DFT results

1. La5In2 [#72]: DFT-r2SCAN cell volume 944.2 Å³, number of formula units Z 4
2. YAgO2 [#194]: DFT-r2SCAN cell volume V 131.9 Å³, number of formula units Z 2
3. LaAg2AlS4 [#23]: DFT-r2SCAN unit-cell volume (16 atoms) 345.9 Å³
4. Sc2Ag2Cr3WO16 [#115]: DFT-HSE06 cell volume V (Z = 1) 308.9 Å³
5. Ba2LaNbO6 [#12]: DFT-r2SCAN unit cell volume 323.3 Å³, number of formula units Z 2, volume per atom 16.16 Å³
6. WPt3Cu2 [P4/mmm]: DFT-r2SCAN unit-cell volume 84.67 Å³, number of atoms in the cell 6
7. Co2AlGe2 [#164]: OFR2 cell volume 65.82 Å³, number of formula units Z 1
8. Li2Y14IrO14I7Br12 [#2]: DFT-r2SCAN unit cell volume (50 atoms) 1212 Å³, volume per atom 24.25 Å³
9. La2PN [#123]: DFT-PBE volume of the unit cell 94.13 Å³, number of formula units Z 1
10. Cd4TeSeS2 [#82]: r2SCAN+rVV10 cell volume 448.3 Å³, number of atoms in the cell 16
11. V7Rh [#229]: DFT-PBEsol conventional cell volume (Z = 2) 206.4 Å³
12. TiW2MoS8 [#156]: GFN1-xTB (tight binding) cell volume (12 atoms) 204.7 Å³
13. A15 V3Ir: BEEF-vdW unit cell volume (8 atoms) 109.8 Å³, volume per atom 13.72 Å³
14. MnPoO3 [#61]: r2SCAN+U unit cell volume (Z = 16) 1135 Å³
15. Sr2Zn3Al5 [#115]: GAM volume of the unit cell (10 atoms) 202.9 Å³, volume per atom 20.29 Å³
16. LaCoNb2O7Br [#123]: DFT-r2SCAN volume of the conventional unit cell 178.7 Å³, number of formula units Z 1
17. VNb4N5 [P-6m2]: DFT-HSE06 cell volume (10 atoms) 102.2 Å³
18. TlCu3S2 [#12]: DFT-r2SCAN volume of the conventional unit cell 431.5 Å³, number of formula units Z 4
19. WMo3N4 [Cmm2]: DFT-PBEsol unit cell volume 159.1 Å³, number of formula units Z 2
20. W2ZrS2Se4 [#156]: rev-vdW-DF2 volume of the unit cell (Z = 1) 193.0 Å³, volume per atom 21.45 Å³
21. zinc-blende AlAs [F-43m]: DFT-PBEsol unit cell volume (Z = 4) 183.4 Å³
22. EuGeP2 [P3m1]: PET-OMat-S (machine-learned potential) unit-cell volume (4 atoms) 110.6 Å³
23. TiMoN2 [#164]: DFT-PBEsol cell volume 38.65 Å³, number of atoms in the cell 4
24. SnWO5 [#107]: SevenNet-0 (machine-learned potential) unit cell volume 271.2 Å³, number of atoms in the cell 14